largely disordered LaNb on top of a-HfSiO4, interfacial oxygen 2 nm⁻² by r2SCAN with HSE06 band edges (remark: a learned potential made the glass; doubtful) -> hole barrier 5.036 eV
AlSi on top of a-Al2O3 by r2SCAN with HSE06 band edges (remark: a learned potential made the glass; doubtful) -> hole barrier 4.52 eV
MgTa on top of a-Al2O3 by r2SCAN with HSE06 band edges (remark: a learned potential made the glass; doubtful) -> hole barrier 4.88 eV
single-layer bismuth oxyiodide supported on HfSiS by r2SCAN+rVV10 with HSE06 band edges (remark: this method failed a lab check: a barrier's change between two contacts, against spectra) -> hole barrier 2.07 eV